Formula  Symmetry  System  Theory  Maximum PF/τ at 300 K with a Seebeck coefficient of at least 100 μV/K in magnitude [×10¹⁰ W/(m K² s)]
ZrOF<sub>2</sub> (zirconyl fluoride)  Pca2<sub>1</sub>, No. 29  holes  r2SCAN + SOC  9.4